AgPuO4 [C2/m] / r2SCAN+U / electric field gradient Vzz at Ag: 2.22 ×10²¹ V/m² / Ag quadrupolar asymmetry parameter ηQ: 0.01
RhPt3Sb8 [R-3] / DFT-r2SCAN / electric field gradient Vzz at Rh: -3.08 ×10²¹ V/m² / Rh quadrupolar asymmetry parameter ηQ: 0.00
Rh2TaSi [I4/mmm] / DFT-r2SCAN / electric field gradient Vzz at Rh: 1.14 ×10²¹ V/m² / Rh quadrupolar asymmetry parameter ηQ: 0.00 / electric field gradient Vzz at Ta: -0.85 ×10²¹ V/m² / Ta quadrupolar asymmetry parameter ηQ: 0.00 / Ta quadrupolar coupling constant CQ (absolute value): 65.2 MHz / maximum tantalum nuclear quadrupole resonance (NQR) frequency: 14.0 MHz
Sr2Pd3Sn4Ge [P-4m2] / DFT-r2SCAN / electric field gradient Vzz at Sr: -2.45 ×10²¹ V/m² / Sr quadrupolar asymmetry parameter ηQ: 0.92 / Sr quadrupolar coupling constant CQ (absolute value): 18.1 MHz / maximum strontium nuclear quadrupole resonance (NQR) frequency: 2.79 MHz / electric field gradient Vzz at Ge: -9.99 ×10²¹ V/m² / Ge quadrupolar asymmetry parameter ηQ: 0.00